Simulation summary

GaV2Li4 [Pbam, No. 55]; GGA-PBE; volume of the unit cell (Z = 2): 257.2 Å³
AuLi3I4 [Amm2, No. 38]; PET-OMat-S (machine-learned potential); unit cell volume (16 atoms): 537.6 Å³; volume per atom: 33.60 Å³
GaBSb2 [P-4m2, No. 115]; r²SCAN; cell volume V: 92.81 Å³; number of formula units Z: 1
HfCu2Cs2Se4 [P4_2/mcm, No. 132]; GGA-PBE; unit cell volume (Z = 2): 531.7 Å³
Fe4YMg [F-43m, No. 216]; rVV10; volume of the unit cell (Z = 4): 362.4 Å³; volume per atom: 15.10 Å³
NbTiC2 [R-3m, No. 166]; GGA-PBE; conventional cell volume (hexagonal axes, Z = 3): 128.8 Å³
ilmenite-type SnMnO3 [R-3, No. 148]; SevenNet-l3i5 (machine-learned potential) (remark: not the ground state); volume of the unit cell (hexagonal axes, 30 atoms): 377.1 Å³
Sn3Ag2GeAs6 [P1, No. 1]; MACE-MPA-0 (machine-learned potential); unit cell volume: 330.2 Å³; number of formula units Z: 1
TiZnBi2O6 [I4mm, No. 107]; r²SCAN; unit-cell volume: 266.2 Å³; number of atoms in the cell: 20
Al3Fe2RhTa3 [P-62m, No. 189]; GGA-PBEsol; volume of the conventional unit cell (9 atoms): 129.5 Å³
V6B3C [Amm2]; r2SCAN+SOC; cell volume V: 191.1 Å³; number of formula units Z: 2
FeRuSi2 [P4/mmm]; DFT-LDA; unit cell volume (Z = 1): 44.72 Å³
RbP2ON3 [P2_1, No. 4]; r2SCAN+rVV10; unit cell volume: 203.0 Å³; number of atoms in the cell: 14
HgCdMgSe3 [Imm2, No. 44]; GGA-PBEsol; volume of the unit cell (Z = 2): 332.1 Å³; volume per atom: 27.67 Å³
SiO2 [P3_121, No. 152]; GGA-PBE; unit cell volume: 120.8 Å³; number of atoms in the cell: 9
SnCdCu2S4 [Aem2, No. 39]; GGA-PBEsol; unit-cell volume: 669.8 Å³; number of formula units Z: 4
SnC2O6 [C222, No. 21]; GGA-PBE; volume of the conventional unit cell: 222.3 Å³; number of atoms in the cell: 18
SnOsTaLi [F-43m, No. 216]; GGA-PBEsol; unit-cell volume (Z = 4): 249.1 Å³
CoCeSiGe2 [I4mm, No. 107]; GGA-PBEsol; unit cell volume (10 atoms): 168.2 Å³; volume per atom: 16.82 Å³
GdIrCu [Imma]; r²SCAN; unit cell volume (Z = 4): 206.2 Å³; volume per atom: 17.18 Å³
Na2AuP [Cmcm]; r²SCAN; conventional cell volume: 341.1 Å³; number of atoms in the cell: 16
CdOsP8 [P-1, No. 2]; GGA-PBE; volume of the conventional unit cell: 178.1 Å³; number of formula units Z: 1; volume per atom: 17.81 Å³
ScCr2As2 [P-3m1]; r2SCAN+rVV10; conventional cell volume: 92.10 Å³; number of formula units Z: 1
SnHg2SiAs4 [I-4, No. 82]; r²SCAN; conventional cell volume: 420.0 Å³; number of formula units Z: 2; volume per atom: 26.25 Å³